Ga₂Se₅ (space group I4/m, no. 87)
functional: DFT (LDA)
unit-cell volume (14 atoms): 326.8 Å³

CoMnCr₄Se₈ (space group F4̄3m, no. 216)
functional: DFT-r2SCAN
remark: not the ground state
unit-cell volume: 1185 Å³
number of formula units Z: 4
volume per atom: 21.15 Å³

VAl₂ (space group I4/mmm, no. 139)
functional: DFT-PBEsol
remark: not the ground state
unit-cell volume (Z = 2): 87.01 Å³

HfZrO₄ (space group Pmmn, no. 59)
functional: PET-OMat-S (machine-learned potential)
unit-cell volume (12 atoms): 136.8 Å³
volume per atom: 11.40 Å³

In2Ga5N4As3 (space group Cm)
functional: DFT-r2SCAN
unit-cell volume (28 atoms): 468.0 Å³
volume per atom: 16.71 Å³

IrNi (space group R3̄m, no. 166)
functional: MACE-MPA-0 (machine-learned potential)
unit-cell volume (hexagonal axes): 77.51 Å³
number of atoms in the cell: 6

Sc₅Te₇ (space group P2₁/m, no. 11)
functional: r²SCAN+rVV10
unit-cell volume: 1391 Å³
number of atoms in the cell: 48

Mg₃VRh₄ (space group R3̄m, no. 166)
functional: DFT-PBEsol
unit-cell volume (hexagonal axes): 339.7 Å³
number of atoms in the cell: 24
volume per atom: 14.16 Å³